Simulation summary

[DFT-HSE06] BaMo6S8 (R-3): largest principal hole effective mass = 1.3 m₀, density-of-states mass md* for holes = 2.3 m₀, effective density of states for holes at T = 300 K = 8.9e+19 cm^-3
[DFT-r2SCAN] FeRh4Zn3 (Pmmm): ΔEf = -0.4 eV per atom